Simulation summary

Ga5ZnAg (space group C2/c, monoclinic) | r²SCAN | energy above the convex hull: 134 meV per atom | cohesive energy (E_coh): 2.53 eV/atom | density of states at the Fermi level: 0.32 per eV per atom | band value of the electronic specific heat coefficient: 5.32 mJ/(mol K²) | density: 6.87 g/cc
niobium hemicarbide (Nb2C) (space group P-3m1, trigonal) | r²SCAN | S_vib at 50 K: 2.4 J/(mol K) | S_vib at 100 K: 13.5 J/(mol K) | S_vib at 200 K: 39.6 J/(mol K) | S_vib at 298 K: 61.2 J/(mol K) | S_vib at 600 K: 106.8 J/(mol K) | S_vib at 1000 K: 143.4 J/(mol K); vs lab value: Nb2C (Co2N type): standard entropy = 15.3 cal/(mol K) (298 K)
Mn2BaAsP (space group I4mm, tetragonal) | r²SCAN | S_vib at 50 K: 21.5 J/(mol K) | S_vib at 100 K: 62.5 J/(mol K) | S_vib at 200 K: 129.0 J/(mol K) | S_vib at 298 K: 174.5 J/(mol K) | S_vib at 600 K: 259.0 J/(mol K) | S_vib at 1000 K: 322.0 J/(mol K)
GaNaSi2O6 (space group C2/c, monoclinic) | r²SCAN | S_vib at 50 K: 5 J/(mol K) | S_vib at 100 K: 28 J/(mol K) | S_vib at 200 K: 91 J/(mol K) | S_vib at 298 K: 149 J/(mol K) | S_vib at 600 K: 285 J/(mol K) | S_vib at 1000 K: 402 J/(mol K)
Ni3Al4 | r²SCAN | relative formation volume ΔVf/V_elements: -4.88 % | formation energy (E_form): -441.56 kJ/mol | decomposition energy (compound minus competing phases): -1.75 kJ/mol | modulus of elasticity: 249.800 GPa | bulk modulus: 154.0 GPa | modulus of elasticity in shear: 101.600 GPa
Ba6Ge2I3Cl (space group C2/m, monoclinic) | r2SCAN+rVV10 | energy above the convex hull: 42 meV per atom | cohesive energy (E_coh): 3.76 eV/atom | density of states at the Fermi level: 0.13 per eV per atom | band value of the electronic specific heat coefficient: 3.6 mJ/(mol K²) | density: 4.64 g/cc | heat of formation with spin-orbit effects included: -1.495 eV/atom
Ta4Nb5Mo (space group P4/mmm) | r²SCAN | energy above the convex hull: 29 meV per atom | cohesive energy (E_coh): 6.98 eV/atom | density of states at the Fermi level: 1.22 per eV per atom | band value of the electronic specific heat coefficient: 28.7 mJ/(mol K²) | density: 12.01 g/cc | heat of formation with spin-orbit effects included: -0.026 eV/atom
SrVTeO6 (space group P-31c) | r²SCAN | CV at 50 K: 29.7 J/(mol K) | CV at 100 K: 70.2 J/(mol K) | CV at 200 K: 131.4 J/(mol K) | CV at 298 K: 167.4 J/(mol K) | CV at 600 K: 206.1 J/(mol K) | CV at 1000 K: 217.8 J/(mol K)
GaBeIr2 (space group Fm-3m, cubic), element: Be | r2SCAN, harmonic, at constant volume | r2SCAN harmonic phonon heat capacity at 298 K: 90.4 J/(mol K)
Rh2CoZr6 (space group Amm2, orthorhombic) | r²SCAN | energy above the convex hull: 63 meV per atom | cohesive energy (E_coh): 5.93 eV/atom | density of states at the Fermi level: 0.84 per eV per atom | band value of the electronic specific heat coefficient: 17.82 mJ/(mol K²) | density: 7.72 g/cc
Ca3Ga4O9 (space group Cmm2) | r²SCAN | CV at 50 K: 48 J/(mol K) | CV at 100 K: 134 J/(mol K) | CV at 200 K: 246 J/(mol K) | CV at 298 K: 307 J/(mol K) | CV at 600 K: 370 J/(mol K) | CV at 1000 K: 387 J/(mol K)
AlZn14Ag (space group Amm2, orthorhombic) | r²SCAN | energy above the convex hull: 28 meV per atom | cohesive energy (E_coh): 1.68 eV/atom | density of states at the Fermi level: 0.21 per eV per atom | band value of the electronic specific heat coefficient: 7.7 mJ/(mol K²) | density: 7.37 g/cc
Ag2Mg5Y (space group Immm, orthorhombic) | r²SCAN | energy above the convex hull: 25 meV per atom | cohesive energy (E_coh): 2.45 eV/atom | density of states at the Fermi level: 0.46 per eV per atom | band value of the electronic specific heat coefficient: 8.64 mJ/(mol K²) | density: 4.02 g/cc
Ba8Zr3Sb4O24 (space group I4/mmm) | r2SCAN, harmonic, at constant volume | r2SCAN harmonic phonon heat capacity at 298 K: 788 J/(mol K)
amorphous Si70Ge30 oxide | r2SCAN+rVV10 (remark: a learned potential made the glass; the cells have voids) | vibrational entropy S_vib at room temperature: 1.88 k_B per atom | E_ZPE: 97.2 meV per atom
GaFeLa2C (space group P4/mmm, tetragonal) | PBEsol+DMFT | linear specific heat coefficient γ: 17.170 mJ/(mol K²)
Pt4Co (space group I4/mmm, tetragonal), (001) biaxial strain, ε∥ = +1.6%, ε⊥ = 0 | PBEsol+DMFT | linear specific heat coefficient γ: 64.30 mJ/(mol K²)
Ni5IrCu2 (space group Immm) | r²SCAN | energy above the convex hull: 45 meV per atom | cohesive energy (E_coh): 4.73 eV/atom | density of states at the Fermi level: 0.93 per eV per atom | band value of the electronic specific heat coefficient: 17.44 mJ/(mol K²) | density: 11.25 g/cc | heat of formation with spin-orbit effects included: 0.034 eV/atom
Pd12CrV3 (space group P4/mmm, tetragonal) | r²SCAN | energy above the convex hull: 0.0 meV per atom | cohesive energy (E_coh): 4.42 eV/atom | density of states at the Fermi level: 0.89 per eV per atom | band value of the electronic specific heat coefficient: 33.6 mJ/(mol K²) | density: 10.5 g/cc
trizirconium tetranitride (Zr3N4) (space group C2/m, monoclinic) | PBEsol | lowest optical-branch frequency at the BZ center (negative for an imaginary mode): 119.6 cm⁻¹ | directionally averaged linear coefficient of thermal expansion (CTE) at room temperature: 6.387 10⁻⁶/K | Grüneisen constant γ at room temperature: 1.588 | isobaric heat capacity Cp at room temperature: 133.49 J/(mol K) | absolute entropy at 298.15 K: 126.35 J/(mol K)
ZnCu2PtTi (space group P21/m, monoclinic) | r²SCAN | energy above the convex hull: 84 meV per atom | cohesive energy (E_coh): 4.31 eV/atom | density of states at the Fermi level: 0.39 per eV per atom | band value of the electronic specific heat coefficient: 4.60 mJ/(mol K²) | density: 10.66 g/cc | heat of formation with spin-orbit effects included: -0.383 eV/atom
a-(SiO2)0.662(Al2O3)0.25(ZrO2)0.088 | r2SCAN+rVV10 (remark: a learned potential made the glass) | vibrational entropy S_vib at room temperature: 1.72 k_B per atom | E_ZPE: 96.9 meV per atom
CuAg2Br6 (space group P21/c, monoclinic) | r2SCAN+U+rVV10 | energy above the convex hull: 19 meV per atom | density of states at the Fermi level: 0.06 per eV per atom | band value of the electronic specific heat coefficient: 1.35 mJ/(mol K²) | density: 5.27 g/cc
Sc8Co2Ru (space group C2/m) | r²SCAN | energy above the convex hull: 39 meV per atom | cohesive energy (E_coh): 4.57 eV/atom | density of states at the Fermi level: 1.05 per eV per atom | band value of the electronic specific heat coefficient: 27.3 mJ/(mol K²) | density: 4.50 g/cc
Ti4MnTe8 (space group R-3m, rhombohedral) | r2SCAN+rVV10 | energy above the convex hull: 44 meV per atom | cohesive energy (E_coh): 4.09 eV/atom | density of states at the Fermi level: 0.52 per eV per atom | band value of the electronic specific heat coefficient: 15.9 mJ/(mol K²) | density: 5.99 g/cc | heat of formation with spin-orbit effects included: -0.761 eV/atom
Zn2Ti3O, (001)-oriented slab, ca. 8 Å thick, in the ordered crystal's own setting | PBEsol+DMFT | linear specific heat coefficient γ: 17.676 mJ/(mol K²)
RuMoCa2O6 (space group C2/m, monoclinic) | PBEsol+DMFT | linear specific heat coefficient γ: 23.53 mJ/(mol K²)
a-Sb23Te39Se38 | r2SCAN+rVV10 (remark: a learned potential made the glass) | vibrational entropy S_vib at room temperature: 5.80 k_B per atom | E_ZPE: 19.2 meV per atom
AuCdTb11Ge11O42 (space group P-3m1, trigonal), element: Ge | r2SCAN, harmonic | r2SCAN ratio of the top to the bottom of the first phonon gap (1 if gapless): 1 | zero-point energy (r2SCAN): 69.6 meV per atom | r2SCAN phonon entropy Sph(298 K): 1214 J/(mol K) | average vibrational frequency of Ge (r2SCAN): 273 cm⁻¹ | Ge-sublattice mean force constant at the r2SCAN level: 377 N/m | single-axis r.m.s. atomic displacement √⟨u²⟩ of Ge at T = 0 K (r2SCAN meta-GGA): 0.0321 Å
Al2AuPt (space group P4mm, tetragonal) | r²SCAN | energy above the convex hull: 87 meV per atom | cohesive energy (E_coh): 4.78 eV/atom | density of states at the Fermi level: 0.26 per eV per atom | band value of the electronic specific heat coefficient: 2.44 mJ/(mol K²) | density: 11.75 g/cc | heat of formation with spin-orbit effects included: -0.706 eV/atom
a-(SiO2)0.781(ZrO2)0.177(B2O3)0.042 | r2SCAN+rVV10 (remark: a learned potential made the glass; the cells have voids) | vibrational entropy S_vib at room temperature: 1.82 k_B per atom | E_ZPE: 100 meV per atom
TcNa3Cl8 (space group C222, orthorhombic) | r2SCAN+rVV10 | energy above the convex hull: 108 meV per atom | cohesive energy (E_coh): 3.16 eV/atom | density of states at the Fermi level: 0.32 per eV per atom | band value of the electronic specific heat coefficient: 9.1 mJ/(mol K²) | density: 2.46 g/cc